{"compound": "O1 Ta2 Ti2", "space_group": "#12", "method": "DFT-r2SCAN", "magnetic moment [μB/formula unit]": 0.00}
{"compound": "CrRhMoO6", "space_group": "P42nm", "method": "r2SCAN+U", "magnetic moment [μB/formula unit]": 0.00}